With LDA (VWN), we obtain for SrMn₂Te₃ (P3̄m1) (remark: not the ground state) a near-Fermi-level density of states (DOS, window half-width ≈ 0.2 eV) of 0.290 states/eV per atom, a spin polarization near EF of 19.42 % and a largest on-site spin moment of 4.399 μB.
With r²SCAN, we obtain for a (110)-oriented ReAl₁₂ surface (Im3̄) (terminated by half a plane of Al, with 2 Al and 2 Al beneath) a specific surface energy of 1.2 J/m2.
Calculations on Tl₄PoSe₅ (I4/m) with r2SCAN+rVV10 yield a mean net atomic charge of Tl from Bader analysis of 0.60 e, a mean net atomic charge of Po from Bader analysis of 0.95 e and a mean net atomic charge of Se from Bader analysis of -0.67 e.
With optPBE-vdW, we obtain for a (001) thin film of La₂Rh₂Zn (about 12 Å thick (on the ordered crystal's own axes), with Pt for the outermost Rh) a near-Fermi-level density of states (DOS, window half-width ≈ 0.2 eV) of 0.766 states/eV per atom.
With r2SCAN+rVV10, we obtain for La₄N₂Te₂S (C2/m) (at 300 K) a median phonon group velocity (heat-carrying modes, minimum-κ direction) of 1.4 km/s and a κ-weighted median phonon lifetime for transport along the least conductive direction of 14 ps.
Calculations on NaPHSe₃ (C2/m) with r²SCAN yield a me* along b of 0.29 m0, an electron effective mass in a direction tilted 3 degrees from the a axis of 0.34 m0 and an electron effective mass in a direction tilted 3 degrees from the perpendicular to the ab plane of 1.5 m0.
With r²SCAN, we obtain for LiSrP (P6̄m2) a lithium electric field gradient (Vzz) of 0.42 ×10²¹ V/m², an EFG asymmetry parameter η at the Li site of 0.00, a modulus of the lithium nuclear quadrupole coupling e²Qq/h of 0.403 MHz, a max. NQR freq. (Li) of 0.202 MHz, a strontium electric field gradient (Vzz) of -4.73 ×10²¹ V/m² and an EFG asymmetry parameter η at the Sr site of 0.00.
With r2SCAN+U+rVV10, we obtain for orthorhombic perovskite CuSeO₃ a calculated Eg of 1.7 eV. When CuSeO3 (phase not stated) is measured, the band gap is 3.9 eV.
Calculations on SrZr₅N₇ (Cmcm) with r²SCAN yield a L* of 54, a color coordinate a* of -2, a CIELAB yellow-blue coordinate b* of -11 and a C*ab of 11.
With r2SCAN+rVV10, we obtain for Sr₆SeS₅ (C2/m) (at 600 K) a lattice thermal conductivity κL in the a direction of 4.1 W/m-K, a κL along b of 3.8 W/m-K and a lattice thermal conductivity along [001] of 4.2 W/m-K.
Calculations on ZnTe(110) deposited on AlInAs₂(100) [zincblende (110)] with r2SCAN+rVV10 yield a work of separation of 1.33 J/m2, a minimum film–substrate interatomic distance of 2.40 Å and an interface dipole barrier of -0.14 eV.
Calculations on Na₂ThAs₂ (P3̄m1) (+2.4% biaxial strain in the (11-20) plane, other dimensions held) with HSE yield a minimum optical phonon frequency ω_min at the Γ point (imaginary modes negative) of 89.76 1/cm.